DFT results

formula; space group; system; functional; mean tensile surface stress τ (in-plane average) [N/m]
Fe₃N₂; Pbcm, orthorhombic; (001) face, Fe termination above N and, on the other side, FeN termination above Fe; r2SCAN meta-GGA; -0.9